DFT results

r2SCAN gives AgAlSeS (space group I212121) a constant-volume heat capacity at 50 K of 33.2 J/(mol K), a constant-volume heat capacity at 100 K of 57.2 J/(mol K), a constant-volume heat capacity at 200 K of 81.2 J/(mol K), a constant-volume heat capacity at 298 K of 90.0 J/(mol K), a constant-volume heat capacity at 600 K of 97.2 J/(mol K) and a constant-volume heat capacity at 1000 K of 98.8 J/(mol K).
r2SCAN predicts that ZnNiMn$_{2}$ (space group P4mm) has an E_above_hull of 23 meV per atom, an energy of cohesion of 3.32 eV atom⁻¹, a density of states at the Fermi level of 0.49 per eV per atom, a Sommerfeld constant without mass enhancement of 4.64 mJ/(mol K²) and a theoretical density of 7.49 g/cm^3.